Formula & Symmetry & Method & Effective density of states in the valence band at 300 K [cm⁻³] & Splitting between the top valence band and the next same-spin band [eV] & Absolute VBM↑–VBM↓ separation [eV] \\
\hline
C12H12CuN2O6S & C2/c & r²SCAN+rVV10 & 9.7e+20 & 0.00 & 0.08 \\
Sr2CrCl6 & P2_1/c & r²SCAN+U+rVV10 & 6.7e+20 & 0.00 & 2.42 \\
GdMn3V4O12 & R-3 & r²SCAN+U & 8.7e+20 & 0.00 & 2.50 \\
Cu2NpCl6 & P2_1/c & r²SCAN+rVV10 & 7e+20 & 0.00 & 0.09 \\
Y6CoI10 & P-1 & r²SCAN+rVV10 & 9.6e+19 & 0.06 & 0.21 \\
Cu7V6O19 & P-1 & r²SCAN+U & 5e+20 & 0.00 & 0.01 \\
juangodoyite Na2Cu(CO3)2 & - & r2SCAN & 7.4e+19 & 0.23 & 0.49 \\
K2NaPuF8 & I4/mmm & r2SCAN & 1.7e+21 & 0.00 & 0.62 \\
LaY3Mo4O14 & P-1 & r²SCAN+U & 1e+20 & 0.14 & 2.04 \\
Ca11Mn2N10 & Cm & r2SCAN & 1.2e+20 & 0.09 & 0.31 \\
CsMgMoF6 & Imma & r²SCAN+U & 2.5e+20 & 0.07 & 2.52 \\
RbMgNpTe3 & Cmcm & r²SCAN+rVV10 & 3.4e+19 & 0.00 & 1.05 \\
C14H16CuN6S2 & Cmc2_1 & r²SCAN+rVV10 & 6.7e+19 & 0.07 & 0.07 \\
Ca2ZrVO6 & P2_1/c & r²SCAN+U & 4.2e+20 & 0.00 & 1.64 \\
Cu3B2P2O9(HPO4)(OH)2 & Cc & r2SCAN & 9.8e+20 & 0.00 & 0.41 \\
BaCuTiS3 & Cmcm & r2SCAN & 4.9e+20 & 0.00 & 0.56 \\